DFT results

| Compound | Functional | r2SCAN Boltzmann-transport lattice thermal conductivity κl along the best-conducting direction at room temperature [W m⁻¹ K⁻¹] |
|---|---|---|
| yttrium aluminum garnet (Y3Al5O12) | r²SCAN | 9.63 |